First-principles data

Crystal & Symmetry & Theory & Result \\
\hline
SiO2 & C2/m & HSE06 & conventional cell volume 146.2 Å³; number of formula units Z 6 \\
Mg3N2 & R-3c & CAM-B3LYP & volume of the conventional unit cell (hexagonal axes) 351.7 Å³; number of atoms in the cell 30 \\
K2RuSbO6 & R-3 & r2SCAN & cell volume V (hexagonal axes) 897.6 Å³; number of atoms in the cell 60; volume per atom 14.96 Å³ \\
MnNiP & Pnma & r2SCAN+rVV10 & unit cell volume 141.4 Å³; number of atoms in the cell 12 \\
PbGe4Se3Te2 & R3m & SevenNet-0 (machine-learned potential) & unit cell volume (hexagonal axes) 820.3 Å³; number of formula units Z 3 \\
defect chalcopyrite ZnGa2S4 & - & r2SCAN & unit cell volume 293.3 Å³; number of formula units Z 2 \\
Pd6GeSi5 & P4mm & SevenNet-l3i5 (machine-learned potential) & unit-cell volume (Z = 1) 179.8 Å³ \\
Sc3Pt2Zn & P4/mmm & PET-OMat-S (machine-learned potential) & volume of the unit cell (Z = 1) 109.6 Å³ \\
WPt3 & I4/mmm & MACE-MPA-0 (machine-learned potential) & unit-cell volume 124.2 Å³; number of atoms in the cell 8; volume per atom 15.53 Å³ \\
BaAgN2 & P4/mmm & PBEsol+D3(BJ) & conventional cell volume 64.39 Å³; number of formula units Z 1 \\
AgAlSe2 & P3m1 & PBEsol & conventional cell volume (4 atoms) 83.70 Å³; volume per atom 20.92 Å³ \\
Ti2TcSi2 & P4/mbm & r2SCAN & unit cell volume 144.3 Å³; number of atoms in the cell 10 \\
half-Heusler LiInSn & F-43m & PBE+D3(BJ) & volume of the conventional unit cell (12 atoms) 299.8 Å³; volume per atom 24.98 Å³ \\
HgZn3Se3Te & R3m & HSE06 & cell volume V (hexagonal axes) 625.6 Å³; number of atoms in the cell 24; volume per atom 26.07 Å³ \\
PbIn2Te4 & P4/nbm & r2SCAN+rVV10 & unit-cell volume (14 atoms) 479.9 Å³ \\
ZrTi3Si4 & Cm & WC & volume of the unit cell (16 atoms) 246.8 Å³ \\